Calculated properties

[r²SCAN + spin-orbit coupling] Bi2PdO4 in P4/ncc (remark: The undoped crystal's own electrons and holes change the coefficient by 10 μV/K or more up to 10¹⁹ per cm³ at 300 K, up to 10²⁰ at 600 K and up to 10²⁰ at 900 K, and the second set's often at heavier doping and lower temperature too. Those values hang on the gap, and on giving electrons and holes the same relaxation time. r2SCAN usually makes a gap too narrow. HSE06 gives these bands a gap of 1.43 eV): relaxation-time-normalized electrical conductivity of the undoped crystal parallel to the a axis at 300 K = 0.042 ×10¹⁸ per Ω m s, relaxation-time-normalized electrical conductivity of the undoped crystal parallel to the a axis at 600 K = 0.91 ×10¹⁸ per Ω m s, relaxation-time-normalized electrical conductivity of the undoped crystal parallel to the a axis at 900 K = 2.9 ×10¹⁸ per Ω m s, intrinsic c-axis conductivity normalised by the relaxation time τ at 300 K = 0.11 ×10¹⁸ per Ω m s, intrinsic c-axis conductivity normalised by the relaxation time τ at 600 K = 2.5 ×10¹⁸ per Ω m s, intrinsic c-axis conductivity normalised by the relaxation time τ at 900 K = 8.3 ×10¹⁸ per Ω m s
[TM] Ti4TaNb3Te4 in I4mm (remark: doubtful: it includes the strain energy of another functional's geometry): formation energy per atom = -0.51 eV/atom
[r²SCAN] CuScSnSe3 in P21/m: average volume per atom = 22.6 Å³ per atom
[r²SCAN] Zr2Fe3Co in R-3m: CIELAB lightness = 80, a* = -2, CIELAB b* (+ yellow, − blue) = 5, CIELAB chroma = 5
[r²SCAN] TaRuAs in F-43m, at 600 K: size of cubic forces relative to harmonic forces in per cent for classical thermal motion = 16, percent 4-phonon contribution to τ⁻¹ of heat-carrying phonons = 5, wave-like tunneling share of κL in percent = 1
[HSE] Pd6AgAu in C2/m: calculated bandgap = 0.00 eV
[r²SCAN] PbGe in Imm2: frequency of the lowest Γ-point optical mode (negative values denote imaginary frequencies) = 18.46 1/cm
[r²SCAN] BaNbVO6 in P3: 11 component of the elastic stiffness tensor in Voigt notation = 189 GPa, 12 component of the elastic stiffness tensor in Voigt notation = 91.3 GPa, 13 component of the elastic stiffness tensor in Voigt notation = 48.2 GPa, 33 component of the elastic stiffness tensor in Voigt notation = 97.1 GPa, 44 component of the elastic stiffness tensor in Voigt notation = 32.7 GPa, 14 component of the elastic stiffness tensor in Voigt notation = -5.8 GPa
[r²SCAN] Ca2IrAgC in P4/mmm: hyperbolic bandwidth = 0.00 eV, average interband contribution to Im(ε) in the 800–2500 nm range = 18
[r²SCAN+rVV10] BaNp2S4 in Cmcm: calculated bandgap = 0.00 eV
[r²SCAN] WCrMn2Fe2Al2 in P-4m2: maximum sphere-projected spin moment = 3.26 μ_B
[r²SCAN] B2 ruthenium monosilicide: average linear thermal expansion coefficient at 300 K = 8.3 10⁻⁶/K, mean CLTE, 300 K to 1000 K = 9.1 10⁻⁶/K, fully quasi-harmonic thermal expansion coefficient at 300 K = 8.8 10⁻⁶/K, Gruneisen constant at 300 K = 2.32, thermal pressure coefficient γV at 300 K = 6.9 MPa/K, zero-point volume expansion = 0.49 % of volume
[PBEsol, with independent particles] MoReN in P63mc, gap: HSE06, wavelength: 365, period: 100, width: 30, height: 150: thin-film refractive index (n) at λ = 365 nm = 4.07, 365 nm k value of the film = 3.03
[r²SCAN + spin-orbit coupling] Ti2Co3 in I4/mmm: MAE per unit volume = -0.81 MJ/m³, magnetocrystalline anisotropy (MCA) = -0.11 meV per magnetic atom, spin magnetization μ₀M = 0.57 T
[r²SCAN + spin-orbit coupling] BaScF5 in C2/c, electron carriers (remark: The electrons are so heavy that they may hop rather than move in bands, which the calculation assumes): thermopower S with 1e+18 carriers/cm³ at 900 K = -852 μV/K, thermopower S with 1e+19 carriers/cm³ at 900 K = -654 μV/K, thermopower S with 1e+20 carriers/cm³ at 900 K = -455 μV/K, thermopower S with 1e+21 carriers/cm³ at 900 K = -254 μV/K
[r²SCAN+rVV10] amorphous Al82Si12Hf6 oxynitride with 50% N (remark: a learned potential made the glass): density = 3.63 g/cc